In4GaTe4Se [Imm2] was studied in r²SCAN, where its cell volume V equals 568.3 Å³, its number of formula units Z equals 2 and its volume per atom equals 28.42 Å³.
Au2SnS2Se [Cmc21] was studied in PET-OMAD-S+D3(BJ) (machine-learned potential), where its cell volume V (Z = 4) equals 547.6 Å³.
AlIn$_2$P$_3$ [I$\bar{4}$m2] was studied in r²SCAN+rVV10, where its cell volume V (12 atoms) equals 283.7 Å³.
GaAlP2 [P-4m2] was studied in r²SCAN, where its cell volume V equals 81.55 Å³ and its number of formula units Z equals 1.
InPd [P6/mmm] was studied in CHGNet 0.3.0 (machine-learned potential), where its cell volume V equals 126.4 Å³ and its number of formula units Z equals 3.
Zn$_3$Mn$_2$MgSe$_6$ [P$\bar{6}$2m] was studied in GGA-PBEsol, where its cell volume V equals 271.5 Å³ and its number of formula units Z equals 1.
Within HSE, AlZn$_2$PdGd [Imm2] is found to have a cell volume V of 188.5 Å³ and a number of atoms in the cell of 10.
TaTi$_3$N [Pm$\bar{3}$m] was studied in r²SCAN, where its cell volume V equals 72.44 Å³ and its number of atoms in the cell equals 5.
Within r²SCAN, C14 Laves phase Cu$_3$Mg$_2$Si is found to have a cell volume V (Z = 2) of 167.2 Å³ and a volume per atom of 13.93 Å³.
WZnSiN$_4$ [R$\bar{3}$] was studied in r²SCAN, where its cell volume V (hexagonal axes) equals 1641 Å³, its number of formula units Z equals 18 and its volume per atom equals 13.02 Å³.
Sn$_2$Co$_2$BaN [I4/mmm] was studied in r²SCAN, where its cell volume V (12 atoms) equals 236.9 Å³.
Within r²SCAN, W (tungsten) [Fm$\bar{3}$m] is found to have a cell volume V of 65.15 Å³ and a number of atoms in the cell of 4.